Computed values

PET-MAD-S 1.6 (machine-learned potential) predicts that Be₃ZnSeTe₃ [Pmm2] has a cell volume (Z = 1) of 180.4 Å³ and a volume per atom of 22.55 Å³.

r2SCAN gives hafnium titanium oxide (HfTi₃O₈) [R-3m] a cell volume (hexagonal axes) of 345.6 Å³, a number of formula units Z of 3 and a volume per atom of 9.600 Å³.

r2SCAN+rVV10 gives Li₂InGaSi₂Te₂Se₆ [P1] a cell volume of 367.6 Å³, a number of atoms in the cell of 14 and a volume per atom of 26.26 Å³.

HISS+SOC gives the Ti-Mo-Pt-Al compound TiMo₂Pt₂Al₃ [P4mm] a cell volume (Z = 1) of 119.5 Å³ and a volume per atom of 14.93 Å³.